Calculated properties

r²SCAN+U predicts that Fe$_2$OCl$_4$ (space group Amm2) has a unit cell volume of 386.5 Å³ and a number of atoms in the cell of 14.
PBEsol gives TaRuFeZn (space group Imm2) a cell volume of 107.8 Å³, a number of atoms in the cell of 8 and a volume per atom of 13.47 Å³.
r²SCAN+rVV10 predicts that Tl$_2$SiS$_3$ (space group P$\bar{1}$) has a unit cell volume of 333.0 Å³ and a number of formula units Z of 2.
EAM (force field) gives L12 Pt3Ni (space group Pm-3m) a cell volume V of 55.49 Å³ and a number of atoms in the cell of 4.
r²SCAN+D3(BJ)-ATM gives MgPdF$_6$ (magnesium palladium fluoride) (space group R$\bar{3}$) a unit cell volume (hexagonal axes, 24 atoms) of 282.9 Å³.
r2SCAN predicts that CsGaBr$_4$ (cesium gallium bromide) (space group Pnma) has a unit cell volume (Z = 4) of 935.2 Å³.
MACE-MPA-0 (machine-learned potential) predicts that MnNiSn intermetallic (space group P6$_3$/mmc) has a unit-cell volume (Z = 2) of 92.33 Å³ and a volume per atom of 15.39 Å³.
PET-OMat-S+D3(BJ) (machine-learned potential) gives AlB5N6 (space group P3m1) a unit cell volume of 79.19 Å³, a number of atoms in the cell of 12 and a volume per atom of 6.599 Å³.